## Se1 Zn1, Zn vacancy adjacent to the Zn vacancy
HSE06 results
remark: v_Zn–v_Zn(0) can rearrange into a lower defect; the host may rearrange around v_Zn–v_Zn(0); v_Zn–v_Zn can rearrange into a lower defect
metastable transition level above valence band (0/-1): 1.21 eV
metastable transition level below conduction band (0/-1): 1.20 eV

## monoclinic HfO<sub>2</sub> [P2<sub>1</sub>/c], Ta substituting for Hf adjacent to Ca substituting for Hf
r2SCAN results
remark: the host may rearrange around Ca_Hf–Ta_Hf(+1)
metastable transition level above valence band (+1/0): 0.26 eV

## monoclinic Ga<sub>2</sub>O<sub>3</sub>, Ga vacancy adjacent to Ge substituting for Ga
HSE06 results
metastable transition level above valence band (0/-1): 1.62 eV
metastable transition level below conduction band (0/-1): 2.56 eV
metastable transition level above valence band (-1/-2): 1.55 eV
metastable transition level below conduction band (-1/-2): 2.63 eV

## A-La<sub>2</sub>O<sub>3</sub>, O vacancy adjacent to the La vacancy
PBE0 results
remark: v_La–v_O(-5) may not be converged
metastable transition level above valence band (-4/-5): 5.69 eV

## bixbyite In<sub>2</sub>O<sub>3</sub> [Ia-3], Sn substituting for In adjacent to C substituting for O
HSE06 results
remark: C_O–Sn_In(+7) has rearranged away from the named sites; C_O–Sn_In(+7) may not be converged
metastable transition level above valence band (+7/+6): 0.79 eV
metastable transition level below conduction band (+7/+6): 1.81 eV

## zinc-blende GaAs [F-43m], As on Ga's site next to interstitial H
r2SCAN results
metastable transition level above valence band (+1/0): 0.81 eV
metastable transition level above valence band (0/-1): 0.87 eV

## In1 P1, P vacancy adjacent to Sn substituting for In
r2SCAN results
metastable transition level above valence band (+2/+1): 0.60 eV
metastable transition level above valence band (+1/0): 0.40 eV

## Te1 Zn1, P substituting for Te adjacent to N substituting for Te
HSE06 results
remark: a lower state of N_Te–P_Te(-1) may be missing
metastable transition level above valence band (0/-1): 0.36 eV
metastable transition level below conduction band (0/-1): 1.88 eV
metastable transition level above valence band (-1/-2): 0.26 eV
metastable transition level below conduction band (-1/-2): 1.98 eV

## ordered Hf<sub>0.5</sub>Zr<sub>0.5</sub>O<sub>2</sub> [Pc], Y substituting for Zr adjacent to Ta substituting for Hf, chemically ordered alloy
r2SCAN results
metastable transition level above valence band (-1/-2): 4.46 eV

## O1 Zn1, O vacancy adjacent to Ga substituting for Zn
r2SCAN results
metastable transition level above valence band (+3/+2): 0.71 eV
metastable transition level above valence band (+2/+1): -0.06 eV

## rutile GeO<sub>2</sub> [P4<sub>2</sub>/mnm], O vacancy adjacent to As substituting for Ge
PBE0 results
metastable transition level above valence band (+1/0): 4.06 eV
metastable transition level above valence band (0/-1): 3.99 eV

## α-quartz SiO<sub>2</sub>, Ge substituting for Si adjacent to Ge substituting for Si
r2SCAN results
metastable transition level above valence band (0/-1): 6.00 eV

## sinoite (Si<sub>2</sub>N<sub>2</sub>O), C substituting for N adjacent to Al substituting for Si
r2SCAN results
metastable transition level above valence band (+1/0): -0.19 eV

## anatase TiO2 [I41/amd], N on O's site next to N on O's site
HSE06 results
remark: a level of N_O–N_O may be missing
metastable transition level above valence band (+5/+4): 0.38 eV
metastable transition level below conduction band (+5/+4): 3.27 eV
metastable transition level above valence band (+4/+3): 2.83 eV
metastable transition level below conduction band (+4/+3): 0.82 eV
metastable transition level above valence band (+3/+2): 2.17 eV
metastable transition level below conduction band (+3/+2): 1.48 eV

## beta-Si3N4 [P63/m], interstitial H next to interstitial H
r2SCAN results
metastable transition level above valence band (+2/+1): 2.57 eV
metastable transition level above valence band (-1/-2): 3.74 eV

## alpha-BeO, F substituting for O
PBE0 results
metastable transition level above valence band (+1/0): 8.62 eV
metastable transition level above valence band (0/-1): 7.77 eV
metastable transition level above valence band (-1/-2): 9.81 eV